Task: estimate the WC result for TiMoN (P4/nmm).
Answer: density of states within about 0.4 eV of the Fermi energy 0.551 states/eV per atom

Q: What does r2SCAN give for PbSc2NpO8 (#65)?
A: The E_form is -2.83 eV/atom.

Q: What does r²SCAN+rVV10 give for BiCuVO6 (#2)?
A: The calculated E_g (direct) is 0.70 eV.

In the lab, CoS2 (Pa-3) shows a band gap of 0 eV (a metal, no gap).
Q: What does HSE06 give for CoS2 (C2/m)?
A: The calculated band-gap energy is 0.00 eV.

Task: estimate the r2SCAN result for SnNb(PO4)2 (#12).
Answer: mean Sn Bader volume 20.7 Å³, mean Nb Bader volume 10.5 Å³, mean P Bader volume 2.9 Å³ and mean O Bader volume 15.7 Å³

Task: estimate the r2SCAN result for Zn2SnSiAs4 (I-4).
Answer: second-order elastic constant C16 -0.8 GPa

Q: What does HSE06 give for HfGeCl6 (#148)?
A: The calculated E_g (direct) is 3.68 eV and the calculated E_g (with SOC) is 3.52 eV.

Task: estimate the WC result for TiTcNiAl (#216) (on the lattice of TiTcPtAl).
Answer: density of states within about 0.2 eV of the Fermi energy 0.212 states/eV per atom, average Fermi velocity 2.585 10⁵ m/s and highest spin moment of any atom 0.000 μB

Task: estimate the r²SCAN+rVV10 result for Rh2Bi (#194).
Answer: G 34 GPa and Young's modulus 95 GPa

Task: estimate the r²SCAN+rVV10 result for Rb3CeHo2S6 (#12).
Answer: M_tot (excl. Ho 4f) 1 μB per formula unit and net magnetisation with the 4f moments on Ho omitted 0.035 T

Q: What does r2SCAN give for Ti3NbAl2N2 (#156)?
A: The compression modulus is 176 GPa.

Q: What does r²SCAN + spin-orbit coupling give for electron carriers in La5O2NS4 (#12)?
A: The maximum S²σ/τ at room temperature is 3.4 ×10¹⁰ W/(m K² s), the maximum S²σ/τ at 600 K is 8.0 ×10¹⁰ W/(m K² s) and the maximum S²σ/τ at 900 K is 12 ×10¹⁰ W/(m K² s).

Task: estimate the r2SCAN result for Cs2H2SiP4O14 (P-1).
Answer: second-order elastic constant C11 61.2 GPa, second-order elastic constant C12 19.1 GPa, second-order elastic constant C13 14.0 GPa, second-order elastic constant C22 61.2 GPa, second-order elastic constant C23 12.9 GPa and second-order elastic constant C33 38.4 GPa

Q: What does r²SCAN+rVV10 give for Rb3U2NpS6 (#12)?
A: The 4p orbital population per Rb atom (occupied states) is 6.0, the barycentre of the filled part of the Rb 4p band referenced to the Fermi energy is -12.51 eV, the 6d orbital population per U atom (occupied states) is 2.0, the 5f orbital population per U atom (occupied states) is 3.1, the barycentre of the filled part of the U 5f band referenced to the Fermi energy is -0.56 eV and the 6d orbital population per Np atom (occupied states) is 2.0.

Q: What does rev-vdW-DF2 give for 1T-TiS2 (P-3m1)?
A: The energy barrier for interlayer sliding is 4.14 meV/Å^2 and the sliding barrier ΔE_slide (larger value if there are two inequivalent gaps) is 4.14 meV/Å^2.

Q: What does r²SCAN+SOC give for ζ-Nb4C3?
A: The density of states within about 0.4 eV of the Fermi energy is 0.318 states/eV per atom.

Task: estimate the r2SCAN result for SrMg7Al5 (Imm2).
Answer: intraband plasma frequency 4.94 eV, √⟨v_F²⟩ 7.24 ×10⁵ m/s, interconnect figure of merit ρλ 15.5 ×10⁻¹⁶ Ω m², plasma frequency along the direction where it is lowest 4.14 eV, ħω_p (max) 5.78 eV and ρ × λ (best axis) 12.1 ×10⁻¹⁶ Ω m²

Task: estimate the r2SCAN result for Mg2Rh3O8 (#12) (at 600 K).
Answer: grain-interior phonon thermal conductivity parallel to a at 100 nm grain size 2.2 W m-1 K-1, phonon thermal conductivity in the b direction inside one 100 nm grain 4.6 W m-1 K-1 and lattice thermal conductivity along the c axis within a single 100 nm grain 5.0 W m-1 K-1

Task: estimate the r²SCAN+D3(BJ) result for C10H10Cl4N2Pt (C2/m) (at 1.5 GPa) (remark: without LO-TO splitting).
Answer: highest phonon wavenumber at q = 0 (without LO–TO splitting) 3259 cm-1

Task: estimate the r2SCAN result for Cu6AuSi (#38).
Answer: second-order elastic constant C11 193 GPa, second-order elastic constant C12 143 GPa, second-order elastic constant C13 143 GPa, second-order elastic constant C22 193 GPa, second-order elastic constant C23 152 GPa and second-order elastic constant C33 192 GPa

Q: What does r²SCAN+rVV10 give for BeSb2 (#15)?
A: The ratio of bulk to shear moduli (K/G) is 1.53, the compressional wave velocity is 4.45 km s⁻¹, the transverse acoustic velocity is 2.63 km s⁻¹, the v_m is 2.92 km s⁻¹, the Debye temperature θ_D is 294 K and the minimum lattice thermal conductivity κ_min is 0.62 W m-1 K-1.

Q: What does r2SCAN give for KLaTi2O6 (#123)?
A: The E_form is -3.40 eV/atom.

Q: What does r2SCAN give for Hf3Sn2S8 (#12)?
A: The average volume per atom is 24.9 A^3/atom.

In the lab, LiCl (Fm-3m) shows a C44 of 24.6 GPa (single crystal, 300 K).
Task: estimate the BEEF-vdW result for rock-salt LiCl.
Answer: elastic stiffness constant C33 52.7 GPa, elastic stiffness constant C44 26.8 GPa and elastic stiffness constant C66 26.8 GPa